DFT results

1. Ba2Ag6InAl (space group C2/m): DFT (r2SCAN) number of electrons in occupied 5p states per In atom 3.0, mean energy of the filled indium 5p states measured from the Fermi level -1.97 eV, number of electrons in occupied 3p states per Al atom 3.0, mean energy of the filled aluminum 3p states measured from the Fermi level -2.24 eV
2. Y2RhGe2 (space group C2/m): DFT (r2SCAN) number of electrons in occupied 4d states per Y atom 2.0, mean energy of the filled yttrium 4d states measured from the Fermi level -2.42 eV, number of electrons in occupied 4d states per Rh atom 8.4, mean energy of the filled rhodium 4d states measured from the Fermi level -2.61 eV, number of electrons in occupied 4s states per Ge atom 1.3, mean energy of the filled germanium 4s states measured from the Fermi level -8.95 eV